DFT results

We ran HSE06+SOC on conduction-band electrons in Ba3Zn5In2O11 (space group F-43m, cubic) and found that its highest power factor over relaxation time (300 K) is 2.2 ×10¹⁰ W/(m K² s), its highest power factor over relaxation time (600 K) is 6.2 ×10¹⁰ W/(m K² s) and its highest power factor over relaxation time (900 K) is 11 ×10¹⁰ W/(m K² s).